Simulation summary

Calculations on CaNiGa2 in Cmcm with r2SCAN yield a superconducting gap parameter Δ of 0.035 meV, a London length λ_L of 46 nm, a coherence length of 2700 nm, an electronic specific heat coefficient γ including electron-phonon enhancement of 5.8 mJ/(K² mol of formula units), a spin-summed density of states at the Fermi energy of 0.44 per eV per atom and a plasma frequency of 5.0 eV.
With r2SCAN, we obtain for Ca4Ir7Sb6 in Im-3m a superconducting gap parameter Δ of 0.032 meV, a London length λ_L of 120 nm, a coherence length of 1200 nm, an electronic specific heat coefficient γ including electron-phonon enhancement of 26 mJ/(K² mol of formula units), a spin-summed density of states at the Fermi energy of 0.46 per eV per atom and a plasma frequency of 2.0 eV.
Calculations on BiPdSe in P213 with r2SCAN yield a superconducting gap parameter Δ of 0.032 meV, a London length λ_L of 82 nm, a coherence length of 1800 nm, an electronic specific heat coefficient γ including electron-phonon enhancement of 4.9 mJ/(K² mol of formula units), a spin-summed density of states at the Fermi energy of 0.49 per eV per atom and a plasma frequency of 2.9 eV.
With r2SCAN, we obtain for Y3Co3Si7 in Amm2 a superconducting gap parameter Δ of 0.84 meV, a spread in the pairing gap Δ of 71 %, a London length λ_L of 77 nm, a coherence length of 56 nm, an electronic specific heat coefficient γ including electron-phonon enhancement of 24 mJ/(K² mol of formula units) and a spin-summed density of states at the Fermi energy of 0.44 per eV per atom.
Calculations on C14 YMg2 in P63/mmc with r2SCAN yield a superconducting gap parameter Δ of 0.015 meV, a London length λ_L of 70 nm, a coherence length of 3600 nm, an electronic specific heat coefficient γ including electron-phonon enhancement of 8.4 mJ/(K² mol of formula units), a spin-summed density of states at the Fermi energy of 0.87 per eV per atom and a plasma frequency of 3.3 eV.